Calculated properties

Formula	Symmetry	Theory	Result
BaSi4O9	P321	DFT-HSE06	calculated least direct gap 6.45 eV
CsCaPS4	P2_1/m	r²SCAN+rVV10	calculated least direct gap 3.13 eV
Rb2MgMnH6	P-3m1	DFT-r2SCAN	calculated least direct gap 1.08 eV
Tl3LaCl6	P2_1/c	r²SCAN+rVV10	calculated least direct gap 4.27 eV; calculated band gap with spin-orbit coupling 3.92 eV